Ni₃P (I4̄, #82) by BLYP → μ_spin(Ni) 0.00 μ_B